DFT results

Within DFT-r2SCAN, CsRbSbF₅ (space group Amm2) (ε_biax = +0.8% in the (100) plane) is found to have a lowest optical phonon at the zone centre (negative if imaginary) of 27.04 cm⁻¹, a mean electronic relative permittivity of 2.347 and a long-wavelength refractive index (mean over directions) of 1.532.

phosphorus (space group P2/m) was studied in HSE06+D3(BJ), where its lowest optical phonon at the zone centre (negative if imaginary) equals 147.7 cm⁻¹.

Nb₆IrPd (space group I4/mmm) was studied in PET-OMat-S (machine-learned potential), where its lowest optical phonon at the zone centre (negative if imaginary) equals -29.59 cm⁻¹.

BiCuO₄ (space group Cmmm) (biaxially strained by +1% in the (001) plane, cell otherwise fixed) was studied in HISS (remark: doubtful: it relaxed to a cell whose proportions differ from the given one's by over 8%), where its lowest optical phonon at the zone centre (negative if imaginary) equals -455.4 cm⁻¹.